Computed values

1. PuGaNa2Br6 [R3]: r2SCAN+rVV10 electron DOS effective mass 16 m0, electron effective density of states (Nc) at 300 K 1.7e+21 per cm³, separation between the lowest conduction band and the next one of the same spin 0.00 eV, energy separation to the opposite-spin conduction band minimum 1.66 eV, hole density-of-states effective mass 23 m0, effective density of states in the valence band at 300 K 2.8e+21 per cm³
2. YLa2SbO7 [Imma], hole transport: HSE06 + SOC Seebeck coefficient at 300 K and a carrier concentration of 1e+18 cm⁻³ 556 uV/K, Seebeck coefficient at 300 K and a carrier concentration of 1e+19 cm⁻³ 359 uV/K, Seebeck coefficient at 300 K and a carrier concentration of 1e+20 cm⁻³ 176 uV/K, Seebeck coefficient at 300 K and a carrier concentration of 1e+21 cm⁻³ 48 uV/K
3. SrP3 [C2/m]: r2SCAN + SOC (remark: The undoped crystal's own electrons and holes change the coefficient by 10 μV/K or more up to 10¹⁹ per cm³ at 300 K, up to 10²⁰ at 600 K and up to 10²⁰ at 900 K, and the second set's often at heavier doping and lower temperature too. Those values hang on the gap, and on giving electrons and holes the same relaxation time. r2SCAN can close a real gap. HSE06 gives these bands a gap of 0.31 eV) Seebeck coefficient at zero doping and T = 300 K 36 uV/K, Seebeck coefficient at zero doping and T = 600 K 28 uV/K, Seebeck coefficient at zero doping and T = 900 K 6 uV/K
4. ordered AgAl5Se0.4S7.6 [C2]: HSE06 hybrid DFT atomic volume 18.6 Å3/atom
5. ordered NaLiMg0.5Zn0.5Te2 [Cm], under uniaxial strain of +2.4% in the [010] direction: r2SCAN meta-GGA atomic volume 27.5 Å3/atom
6. AuYO2 [R-3m], electron carriers: HSE06 + SOC Seebeck coefficient at 600 K and a carrier concentration of 1e+18 cm⁻³ -589 uV/K, Seebeck coefficient at 600 K and a carrier concentration of 1e+19 cm⁻³ -391 uV/K, Seebeck coefficient at 600 K and a carrier concentration of 1e+20 cm⁻³ -202 uV/K, Seebeck coefficient at 600 K and a carrier concentration of 1e+21 cm⁻³ -64 uV/K
7. CoCeKSe3 [Cmcm]: HSE06 hybrid DFT theoretical band gap 1.36 eV
8. C12H10CoKN10 [C2/c]: r2SCAN+rVV10 stiffness matrix element C44 15.2 GPa, stiffness matrix element C55 10.2 GPa, stiffness matrix element C66 6.4 GPa, stiffness matrix element C15 -5.4 GPa, stiffness matrix element C25 -0.1 GPa, stiffness matrix element C35 -5.9 GPa
9. Zn2Ca [Imma]: r2SCAN meta-GGA total magnetic moment per atom 0.00 μ_B/atom
10. crystalline W on amorphous HfO2 with 2 O/nm² between them: r2SCAN with HSE06 band edges (remark: a learned potential made the glass; doubtful) φ_Bp 3.904 eV
11. BeO [P63/m], (10-10) surface, ending in BeO over Be, from the bulk band edges: r2SCAN meta-GGA valence band maximum below the vacuum level 7.66 eV
12. FeRbP2O7 [P2_1/c]: r2SCAN+U incompressibility 60 GPa
13. Cu2Ge [P-62m], (10-10) face: r2SCAN meta-GGA surface energy per unit area 0.29 J m-2
14. CuSr [Pnma]: HSE06 hybrid DFT D(E) averaged from about 0.4 eV below to about 0.4 eV above E_F 0.487 states/eV per atom
15. CoTe [P4/nmm]: r2SCAN+rVV10 crystallographic density D_x 7.05 g/cm^3, cohesive energy 3.74 eV per atom, DOS(E_F) 0.692 per eV per atom; vs measured: CoTe (B8, P63/mmc): density = 8.77 g/cm³
16. Fe3MnN4 [I-42m]: r2SCAN meta-GGA incompressibility 159 GPa
17. AgMgSb [I-4c2], C(Sb), growth conditions giving the lowest defect formation energy: r2SCAN with HSE06 band edges midgap formation energy 3.94 eV
18. PaYO4 [P4/mmm]: HSE06 hybrid DFT theoretical minimum direct energy gap 4.40 eV, crystallographic density D_x 8.37 g/cm^3, decomposition energy ΔE_d (compound minus competing phases) -148 meV atom⁻¹
19. Au2Cr [I4/mmm], under uniaxial strain of -1.2% in the [001] direction: HSE06 hybrid DFT theoretical band gap 0.00 eV
20. In2Pd3Zr [P4/mmm]: r2SCAN meta-GGA (remark: metallic, and in good metals electrons carry most of the heat) ratio of bulk to shear moduli (K/G) 3.19, longitudinal elastic wave velocity (v_l) 4.33 km/s, S-wave velocity V_S 2.03 km/s, average sound speed v_avg 2.29 km/s, characteristic Debye temperature Θ 260 K, glass limit of κ_lat 0.68 W/m·K
21. SnPd5As [P4/mmm]: r2SCAN meta-GGA main component V_zz of the EFG tensor at Sn 0.46 ×10²¹ V/m², tin electric field gradient (EFG) asymmetry parameter 0.00, main component V_zz of the EFG tensor at As 1.76 ×10²¹ V/m², arsenic electric field gradient (EFG) asymmetry parameter 0.00, absolute value of the nuclear quadrupole coupling constant of arsenic 13.2 MHz, highest As NQR frequency 6.62 MHz
22. PtScLiSi [F-43m]: r2SCAN meta-GGA cohesive energy with SOC 4.82 eV per atom
23. HfZrCo [Fddd]: r2SCAN meta-GGA ħω_p 2.22 eV, root-mean-square Fermi velocity 1.87 ×10⁵ m/s, resistivity–mean free path product (ρλ) 20.5 ×10⁻¹⁶ Ω m², ω_p,min 2.04 eV, maximum plasma energy ħω_p 2.49 eV, product of bulk resistivity and mean free path (ρ_0λ) along the optimal axis 17.1 ×10⁻¹⁶ Ω m²
24. KPO3 [P2_1/c], Ba(K), 4e site, x = 0.31, y = 0.74, z = 0.9, in the growth limit that most favours the defect: r2SCAN with HSE06 band edges defect formation energy at the valence band maximum (q = +1) -3.39 eV, defect formation energy at the valence band maximum (q = 0) 2.49 eV, defect formation energy at the valence band maximum (q = -1) 7.36 eV
25. Rb4H2ClF [P2/m]: HSE06 hybrid DFT theoretical minimum direct energy gap 4.45 eV, theoretical E_g^SOC 4.25 eV
26. Mo2SeS3 [P3m1]: r2SCAN and r2SCAN+rVV10 optical permittivity ε_opt 12.1, vibrational part of the static dielectric constant 0.17, RI 3.48, linear birefringence 1.428, electronic zero-frequency reflectivity R(0) 0.306, electronic polarizability α_e 21.1 Å³ per formula unit
27. ordered VSi0.75Ge0.25 [R3]: SCAN D(E) averaged from about 0.2 eV below to about 0.2 eV above E_F 0.464 states/eV per atom
28. CuScOS [R-3m]: r2SCAN shifted to the HSE06 gap ordinary index n_o at 589 nm (E ⊥ c) 2.82, refractive index n in the crystallographic c direction at λ = 589 nm 3.00
29. AlHg3Sr2 [P-6m2]: SG4 atomic volume 26.8 Å3/atom
30. Sn2Au7Ag3 [P2/m]: r2SCAN meta-GGA atomic volume 19.8 Å3/atom
31. Si8C5Ge3 [Cm]: r2SCAN meta-GGA D(E) averaged from about 0.4 eV below to about 0.4 eV above E_F 0.109 states/eV per atom
32. C2H10F10N2Np2 [C2/c], (110) face, terminated by half a plane of F, with F beneath, from the bulk band edges: r2SCAN+rVV10 E_vac − E_CBM 5.81 eV